orthorhombic DyCo(CN)6·4H2O in Cmcm by HSE06 (remark: 4f levels left out) -> computed least direct gap 6.82 eV